Computed values

| compound | space group | case | theory | result |
|---|---|---|---|---|
| GaMg2AgSe4 | No. 31 | - | a learned potential, harmonic, on a structure that the potential relaxed and DFT didn't | first phononic band gap edge ratio from a machine-learned interatomic potential (upper/lower, 1 when there is no gap) 1.07; MLIP zero-point energy E_ZPE 31.6 meV per atom; MLIP vibrational entropy S_vib at 298 K 288.8 J/(mol K) |
| Ti3ZnGa2 | P4/mmm | - | r2SCAN | energy above the hull (EAH) 24 meV per atom; cohesive energy per atom 3.97 eV per atom; electronic density of states at the Fermi level N(EF) 0.45 per eV per atom; band value of the electronic specific heat coefficient 6.30 mJ/(mol K²); density 6.23 g/cm3 |
| Zn2LaLiGe2 | No. 164 | - | r2SCAN | energy above the hull (EAH) 0.0 meV per atom; cohesive energy per atom 3.30 eV per atom; electronic density of states at the Fermi level N(EF) 0.10 per eV per atom; band value of the electronic specific heat coefficient 1.44 mJ/(mol K²); density 6.14 g/cm3 |
| SnGaIr2Ba | No. 129 | - | r2SCAN | energy above the hull (EAH) 72 meV per atom; cohesive energy per atom 4.98 eV per atom; electronic density of states at the Fermi level N(EF) 0.38 per eV per atom; band value of the electronic specific heat coefficient 4.50 mJ/(mol K²); density 10.84 g/cm3; DFT+SOC formation energy -0.480 eV per atom |
| Pt6NiSb | No. 69 | - | r2SCAN | energy above the hull (EAH) 81 meV per atom; cohesive energy per atom 5.26 eV per atom; electronic density of states at the Fermi level N(EF) 0.87 per eV per atom; band value of the electronic specific heat coefficient 16.40 mJ/(mol K²); density 18.22 g/cm3; DFT+SOC formation energy -0.081 eV per atom |
| Fe3B | No. 121 | (001)-plane biaxial strain: -3% | PBEsol+DMFT | Sommerfeld constant 34.240 mJ/(mol K²) |
| GaCu2OsSc4 | No. 166 | - | r2SCAN | energy above the hull (EAH) 0.0 meV per atom; cohesive energy per atom 4.83 eV per atom; electronic density of states at the Fermi level N(EF) 0.54 per eV per atom; band value of the electronic specific heat coefficient 10.24 mJ/(mol K²); density 6.81 g/cm3; DFT+SOC formation energy -0.466 eV per atom |
| RhLaSi2 | No. 63 | - | r2SCAN | energy above the hull (EAH) 5 meV per atom; cohesive energy per atom 5.67 eV per atom; electronic density of states at the Fermi level N(EF) 0.48 per eV per atom; band value of the electronic specific heat coefficient 4.52 mJ/(mol K²); density 6.40 g/cm3 |